Simulation summary

Rb2ZnP2Se6 (P-1) was studied in r2SCAN+rVV10 and r2SCAN, where its average ħω_LO equals 16 meV. CaBaSe₂ (#166) was studied in r2SCAN+rVV10 and r2SCAN, where its average ħω_LO equals 26 meV. ScLaBa₃S₆ (#167) was studied in r2SCAN+rVV10 and r2SCAN, where its average ħω_LO equals 35 meV. AgLaBaS₃ (#63) was studied in r2SCAN+rVV10 and r2SCAN, where its average ħω_LO equals 30 meV.